{"compound": "K3MnCrO8", "space_group": "R3m", "system": "Ba on K's site, site 3a at 0 0 0.19, in equilibrium with the phases into which the crystal would decompose", "method": "r2SCAN with HSE06 band edges", "remark": "further charges may be stable; Its formation energy is below zero at every Fermi level, so either the crystal takes up this defect in bulk, or a competing phase that would limit it isn't listed", "formation energy for E_F in the middle of the band gap [eV]": -0.60}
{"compound": "olivine-type Ca2Se4Si", "system": "Ca-site La (La_Ca), Wyckoff 4c, x = 0.23, y = 0.25, z = 0.48, in the chemical potential limit that most favors the defect", "method": "r2SCAN+rVV10 with HSE06 band edges", "formation energy for E_F in the middle of the band gap [eV]": 0.77}